DFT results

## monoclinic GaAlO3 (space group C2/m)
HSE06 results
unit cell volume (Z = 4): 196.8 Å³

## Ca3Sm2PuN6 (space group C2/m)
r²SCAN results
unit cell volume (24 atoms): 365.0 Å³

## CSi3 (space group P3m1)
PBE results
unit cell volume (Z = 1): 59.33 Å³

## Li3VTe4 (space group P-43m)
HSE06 results
remark: doubtful: two programs disagree under PBEsol
unit cell volume (8 atoms): 288.2 Å³
volume per atom: 36.02 Å³

## Cu15V9O32 (space group C2/m)
r²SCAN results
unit cell volume: 1213 Å³
number of atoms in the cell: 112

## SnGeSi (space group C2/m)
PET-OMat-S (machine-learned potential) results
unit cell volume (12 atoms): 314.9 Å³

## Cd4OF6 (space group P42/nmc)
r²SCAN results
unit cell volume (22 atoms): 305.1 Å³

## Li2NdMnCu (space group P4/nmm)
PBE results
unit cell volume: 189.7 Å³
number of formula units Z: 2

## TaWNi6 (space group P-6m2)
PET-OMat-S (machine-learned potential) results
unit cell volume (Z = 1): 96.56 Å³
volume per atom: 12.07 Å³

## ThCr2Si2-type BaRu2As2 (space group I4/mmm)
PBEsol results
unit cell volume: 207.1 Å³
number of formula units Z: 2
volume per atom: 20.71 Å³

## AgPbPuO5 (space group C2/c)
r2SCAN+U results
unit cell volume: 540.2 Å³
number of formula units Z: 4

## SrAg2S2 (space group I4/mmm)
PET-OMAD-S+D3(BJ) (machine-learned potential) results
unit cell volume: 195.0 Å³
number of atoms in the cell: 10

## CuBS2 (space group I-42d)
PET-MAD-S 1.6 (machine-learned potential) results
unit cell volume (Z = 4): 225.7 Å³
volume per atom: 14.11 Å³

## MgZnTe2 (space group I-42d)
r²SCAN results
unit cell volume: 498.2 Å³
number of atoms in the cell: 16

## KCdTlCl6 (space group P312)
PET-MAD-S 1.6 (machine-learned potential) results
unit cell volume (9 atoms): 274.3 Å³

## Ce3B2N4 (space group Immm)
PBE results
unit cell volume (Z = 2): 231.1 Å³